{"compound": "Sm3WO6(BO3)", "space_group": "P6_3", "method": "r2SCAN meta-GGA", "remark": "4f levels left out", "formation energy relative to the convex hull [meV/atom]": 0.0, "volumetric mass density [g/cm³]": 7.50, "DFT+SOC formation energy [eV atom⁻¹]": -3.294}
{"compound": "C12H14CoN4O6S2", "space_group": "P2_1/c", "method": "r²SCAN+rVV10", "formation energy relative to the convex hull [meV/atom]": 316, "E_coh [eV atom⁻¹]": 4.71, "volumetric mass density [g/cm³]": 1.68}
{"compound": "C14H19NO", "space_group": "C2", "method": "r²SCAN+rVV10", "formation energy relative to the convex hull [meV/atom]": 113, "E_coh [eV atom⁻¹]": 4.72, "volumetric mass density [g/cm³]": 1.22}
{"compound": "KSi", "space_group": "P-43n", "method": "r2SCAN meta-GGA", "formation energy relative to the convex hull [meV/atom]": 0.0, "E_coh [eV atom⁻¹]": 2.90, "volumetric mass density [g/cm³]": 1.78}
{"compound": "Rb3Ce2TbS6", "space_group": "C2/m", "method": "r²SCAN+rVV10", "remark": "4f levels left out", "formation energy relative to the convex hull [meV/atom]": 3, "volumetric mass density [g/cm³]": 4.27, "total magnetic moment without the Tb 4f contribution [μB per formula unit]": 2}
{"compound": "RbLiHfSe3", "space_group": "Cmcm", "method": "r²SCAN+rVV10", "formation energy relative to the convex hull [meV/atom]": 0.0, "E_coh [eV atom⁻¹]": 4.43, "volumetric mass density [g/cm³]": 5.60, "DFT+SOC formation energy [eV atom⁻¹]": -1.554}
{"compound": "Ag2VF7", "space_group": "C2/c", "method": "r2SCAN meta-GGA", "formation energy relative to the convex hull [meV/atom]": 56, "E_coh [eV atom⁻¹]": 3.88, "volumetric mass density [g/cm³]": 4.76}
{"compound": "CsNbCl6", "space_group": "C2/c", "method": "r²SCAN+rVV10", "formation energy relative to the convex hull [meV/atom]": 0.0, "E_coh [eV atom⁻¹]": 3.79, "volumetric mass density [g/cm³]": 3.24}
{"compound": "Na2Mn3PuS6", "space_group": "C2/m", "method": "r2SCAN meta-GGA", "formation energy relative to the convex hull [meV/atom]": 29, "E_coh [eV atom⁻¹]": 4.11, "volumetric mass density [g/cm³]": 4.61, "DFT+SOC formation energy [eV atom⁻¹]": -1.383}
{"compound": "Na2CaHfO4", "space_group": "P2/m", "method": "r2SCAN meta-GGA", "formation energy relative to the convex hull [meV/atom]": 38, "E_coh [eV atom⁻¹]": 5.65, "volumetric mass density [g/cm³]": 5.33, "DFT+SOC formation energy [eV atom⁻¹]": -2.901}
{"compound": "Ag2CuCoO4", "space_group": "P2/m", "method": "r²SCAN+U", "formation energy relative to the convex hull [meV/atom]": 1, "volumetric mass density [g/cm³]": 7.40}
{"compound": "C9H13ClCuN2O3", "space_group": "P21", "method": "r²SCAN+rVV10", "formation energy relative to the convex hull [meV/atom]": 185, "E_coh [eV atom⁻¹]": 4.60, "volumetric mass density [g/cm³]": 1.83}
{"compound": "Se", "space_group": "P3221", "lab value": "Se (phase not stated): density 4.81 g/cm³ (printed as specific gravity); Se (red): cohesive energy 220 kJ/mol (standard sublimation enthalpy to atoms)", "method": "r²SCAN+rVV10", "formation energy relative to the convex hull [meV/atom]": 21, "E_coh [eV atom⁻¹]": 2.68, "volumetric mass density [g/cm³]": 4.64}
{"compound": "La3CoSiS7", "space_group": "P6_3", "method": "r2SCAN meta-GGA", "formation energy relative to the convex hull [meV/atom]": 9, "E_coh [eV atom⁻¹]": 5.34, "volumetric mass density [g/cm³]": 4.54}
{"compound": "RbLi2Be2H7", "space_group": "Pnma", "method": "r2SCAN meta-GGA", "formation energy relative to the convex hull [meV/atom]": 0.0, "E_coh [eV atom⁻¹]": 2.67, "volumetric mass density [g/cm³]": 1.54}
{"compound": "LiHgI", "space_group": "Cmcm", "method": "r²SCAN+rVV10", "formation energy relative to the convex hull [meV/atom]": 178, "E_coh [eV atom⁻¹]": 2.00, "volumetric mass density [g/cm³]": 5.35, "DFT+SOC formation energy [eV atom⁻¹]": -0.701}
{"compound": "RaMn(PO4)2", "space_group": "C2/m", "method": "r²SCAN+U", "formation energy relative to the convex hull [meV/atom]": 0.0, "volumetric mass density [g/cm³]": 4.83, "DFT+SOC formation energy [eV atom⁻¹]": -2.611}
{"compound": "Li9NS3", "space_group": "Pm-3m", "method": "r2SCAN meta-GGA", "formation energy relative to the convex hull [meV/atom]": 6, "E_coh [eV atom⁻¹]": 3.32, "volumetric mass density [g/cm³]": 1.74}
{"compound": "SrCo2(AsO4)2", "space_group": "R-3", "method": "r²SCAN+U", "formation energy relative to the convex hull [meV/atom]": 19, "volumetric mass density [g/cm³]": 5.04}
{"compound": "orthorhombic Sr2SiO4", "lab value": "density 4.5 g/cm³ (orthorhombic, 298 K)", "method": "r2SCAN meta-GGA", "formation energy relative to the convex hull [meV/atom]": 6, "E_coh [eV atom⁻¹]": 6.09, "volumetric mass density [g/cm³]": 4.56}
{"compound": "Li4Ho3SbSe8", "space_group": "R-3m", "method": "r2SCAN meta-GGA", "remark": "4f levels left out", "formation energy relative to the convex hull [meV/atom]": 7, "volumetric mass density [g/cm³]": 5.76, "DFT+SOC formation energy [eV atom⁻¹]": -1.639}
{"compound": "CsHgNpTe3", "space_group": "Cmcm", "method": "r²SCAN+rVV10", "formation energy relative to the convex hull [meV/atom]": 0.0, "E_coh [eV atom⁻¹]": 3.38, "volumetric mass density [g/cm³]": 6.98, "DFT+SOC formation energy [eV atom⁻¹]": -1.027}
{"compound": "BaCe2ZnP4", "space_group": "Cmcm", "method": "r²SCAN+rVV10", "formation energy relative to the convex hull [meV/atom]": 45, "E_coh [eV atom⁻¹]": 4.63, "volumetric mass density [g/cm³]": 5.08}
{"compound": "RbLiMnSe2", "space_group": "I-4m2", "method": "r²SCAN+rVV10", "formation energy relative to the convex hull [meV/atom]": 0.0, "E_coh [eV atom⁻¹]": 3.58, "volumetric mass density [g/cm³]": 4.11}